DFT results

Formula	Symmetry	Theory	Spin magnetization μ₀M [T]
Mn$_{3}$Si$_{4}$Ti$_{2}$	Cmce	r2SCAN+SOC	0.37
Ni14AlAs	P4/mmm	r2SCAN+SOC	0.53